compound & symmetry & theory & result \\
\hline
SrGaSn & P3m1 & r²SCAN & α_sol (flat surface) 55 %; plasmonic figure of merit −ε′/ε″ at 532 nm 0.00; reflectivity at 532 nm 42 %; daylight transmittance at a film thickness of 10 nm 29 %; polarization-dependent reflectance difference (532 nm) 24 points \\
AcBiSe & I4/mmm, tetragonal & r²SCAN & α_sol (flat surface) 46 %; daylight transmittance at a film thickness of 200 nm 4 %; plasma frequency anisotropy ωp,mid/ωp,max along the principal axes 1 \\
SrPd2Ga2 & I4/mmm, tetragonal & r²SCAN & α_sol (flat surface) 29 %; plasmonic figure of merit −ε′/ε″ at 633 nm 1.10; reflectivity at 633 nm 71 %; daylight transmittance at a film thickness of 10 nm 46 %; polarization-dependent reflectance difference (633 nm) 12 points \\
Mg2PdSb & Fm-3m, cubic & r²SCAN & α_sol (flat surface) 31 %; plasmonic figure of merit −ε′/ε″ at 250 nm 0.32; reflectivity at 250 nm 39 %; daylight transmittance at a film thickness of 10 nm 22 %; polarization-dependent reflectance difference (250 nm) 0 points \\
MgBe13 & Fm-3c, cubic & r²SCAN & α_sol (flat surface) 44 %; plasmonic figure of merit −ε′/ε″ at 555 nm 0.00; reflectivity at 555 nm 62 %; daylight transmittance at a film thickness of 10 nm 12 %; polarization-dependent reflectance difference (555 nm) 0 points; plasma frequency anisotropy ωp,mid/ωp,max along the principal axes 1 \\
hexagonal Pd2Ge & P-62m, hexagonal & r²SCAN & α_sol (flat surface) 43 %; plasmonic figure of merit −ε′/ε″ at 633 nm 0.00; reflectivity at 633 nm 54 %; daylight transmittance at a film thickness of 10 nm 18 %; polarization-dependent reflectance difference (633 nm) 1 points; mean interband contribution to Im ε between 800 and 2500 nm 20.3 \\
MgPt2Ga & P4/mmm & r²SCAN & α_sol (flat surface) 36 %; plasmonic figure of merit −ε′/ε″ at 800 nm 0.88; reflectivity at 800 nm 65 %; daylight transmittance at a film thickness of 10 nm 34 %; polarization-dependent reflectance difference (800 nm) 37 points \\
CaPtN & P42/mmc, tetragonal & r²SCAN+rVV10 & α_sol (flat surface) 45 %; plasmonic figure of merit −ε′/ε″ at 633 nm 0.14; reflectivity at 633 nm 53 %; polarization-dependent reflectance difference (633 nm) 37 points \\